Simulation summary

[PBEsol] Al3PN2 [P3m1]: lowest optical-branch frequency at the BZ center (negative for an imaginary mode) = 113.8 cm^-1, direction-averaged CLTE at 300 K = 2.818 ppm/K, mean Gruneisen parameter ⟨γ⟩ (300 K) = 0.461, isobaric heat capacity at 300 K = 108.66 J/(mol K), S(298.15 K) = 90.72 J/(mol K)